Task: estimate the r²SCAN result for Co₂SrP₂N in I4/mmm.
Answer: volume-normalized absorption cross section of a small nanosphere in water (400–700 nm) 14 μm²/μm³ and volume-normalized absorption cross section of a small nanosphere in water (700–1350 nm) 12 μm²/μm³

Task: estimate the r²SCAN result for scandium zirconium germanide (ScZrGe) in P4/nmm.
Answer: resistivity ρ at 300 K 46.4 uOhm cm

Q: What does r²SCAN give for Sc₂ZnAl₃ intermetallic in P6₃/mmc?
A: The absorptive part of the interband relative permittivity at 0.5 eV is 65, the absorptive part of the interband relative permittivity at 0.75 eV is 45, the absorptive part of the interband relative permittivity at 1 eV is 26, the absorptive part of the interband relative permittivity at 1.25 eV is 20, the absorptive part of the interband relative permittivity at 1.5 eV is 22 and the absorptive part of the interband relative permittivity at 2 eV is 22.

Q: What does rev-vdW-DF2 give for tellurium(IV) oxide in C2/c?
A: The electron effective mass m* is 0.46 mₑ.

Q: What does PET-MAD-S 1.6 (machine-learned potential) give for neutral antisite Ga on the Sc sublattice in CaScCu₂Ga₂ intermetallic in P3̄m1 (36-atom cell, from the pure elements)?
A: The E_f is 1.65 eV.

Task: estimate the GGA-PBEsol result for molybdenum diarsenide in C2/m (+4.5% uniaxial strain along [001]).
Answer: lowest q = 0 optical phonon frequency ν_opt (minus sign if imaginary) 126.4 cm^-1

Q: What does r²SCAN give for Mg₂Cu₇Al₁₂ intermetallic in P6̄?
A: The hyperbolic spectral bandwidth Δ(ħω) is 0.00 eV and the average imaginary part of the interband relative permittivity (800–2500 nm) is 73.

Q: What does HSE give for zinc iron vanadium oxide (Zn₂FeV₃O₁₁) in P1̄?
A: The largest magnitude of the magnetisation integrated over one Fe-centred atomic sphere is 3.96 μB.